Calculated properties

When Pd3H4 (space group No. 215) is calculated with r²SCAN, the unit cell volume is 67.27 Å³, the number of atoms in the cell is 7 and the volume per atom is 9.610 Å³.
When La6Cu5Au (space group Immm) is calculated with r²SCAN, the unit cell volume is 594.0 Å³, the number of atoms in the cell is 24 and the volume per atom is 24.75 Å³.
When CaGa8 (space group I4/mmm) is calculated with r²SCAN, the unit cell volume (18 atoms) is 344.3 Å³.
We ran r²SCAN on MgCu2O4 (space group No. 88) and found that its unit cell volume (28 atoms) is 268.4 Å³.
We ran HSE06 on FeRh2Pb (space group No. 139) and found that its unit cell volume is 124.7 Å³ and its number of atoms in the cell is 8.
We ran SevenNet-l3i5 (machine-learned potential) on PbSnTe2 (space group No. 166) and found that its unit cell volume (hexagonal axes, 12 atoms) is 409.9 Å³ and its volume per atom is 34.16 Å³.
We ran HISS on IrAsTe (space group No. 31) and found that its unit cell volume (Z = 2) is 120.8 Å³.
When MnFeSnSe3 (space group No. 11) is calculated with r2SCAN+rVV10, the unit cell volume is 1344 Å³ and the number of atoms in the cell is 60.
We ran GGA-PBEsol on Na2YBiTe4 (space group No. 10) and found that its unit cell volume (Z = 1) is 251.4 Å³ and its volume per atom is 31.42 Å³.
When K2Pt3TiCl12 (space group No. 2) is calculated with r²SCAN, the unit cell volume (Z = 2) is 977.0 Å³.
We ran HSE06 on In2GeSiO6 (space group No. 163) and found that its unit cell volume (20 atoms) is 279.4 Å³.
When wurtzite aluminum arsenide is calculated with PET-MAD-S 1.6 (machine-learned potential), the unit cell volume (4 atoms) is 91.81 Å³.
When In2GaAsSb2 (space group No. 44) is calculated with GGA-PBE, the unit cell volume (12 atoms) is 382.9 Å³.
When Ti3TcRh2 (space group P-3m1) is calculated with r²SCAN, the unit cell volume (6 atoms) is 87.84 Å³ and the volume per atom is 14.64 Å³.
We ran r²SCAN on Mn2TaSe6 (space group No. 162) and found that its unit cell volume (Z = 1) is 208.0 Å³.
When YScAlIn3Te6 (space group No. 1) is calculated with PET-OMat-S (machine-learned potential), the unit cell volume is 777.9 Å³ and the number of atoms in the cell is 24.
When NaY2BiS2 (space group No. 164) is calculated with r²SCAN, the unit cell volume is 154.1 Å³, the number of formula units Z is 1 and the volume per atom is 25.68 Å³.
When LaBeB (space group No. 187) is calculated with r²SCAN, the unit cell volume is 49.53 Å³ and the number of atoms in the cell is 3.
When Mg2Cd2HgTe5 (space group Imm2) is calculated with MACE-MPA-0 (machine-learned potential), the unit cell volume is 720.6 Å³ and the number of formula units Z is 2.
When Pt6Cu3NiAl6 (space group No. 107) is calculated with r²SCAN, the unit cell volume is 451.5 Å³ and the number of atoms in the cell is 32.
We ran r2SCAN+D4 on Cu3Si2Te2O13 (space group No. 2) and found that its unit cell volume (20 atoms) is 305.6 Å³.
We ran r2SCAN+rVV10 on RaThSbS (space group No. 129) and found that its unit cell volume (8 atoms) is 265.4 Å³.
When Ti3Ru2Pt (space group No. 123) is calculated with r²SCAN, the unit cell volume (Z = 1) is 89.25 Å³.
When YNiSi (space group No. 129) is calculated with PET-OMat-S (machine-learned potential), the unit cell volume (6 atoms) is 106.2 Å³.